Simulation summary

Task: estimate the LAK result for Nb2Co [I4/mmm].
Answer: unit cell volume 102.0 Å³ and number of atoms in the cell 6